compound & space group & case & theory & result \\
\hline
YAgSi & P63/mmc & - & r2SCAN+SOC & formation energy per atom -0.6 eV per atom \\
InGa$_{2}$N$_{3}$ & Cmc2$_{1}$ & (310) surface plane, top layer InGa$_{2}$N$_{2}$, then N & DFT (r2SCAN) & surface energy σ 1.7 J/m² \\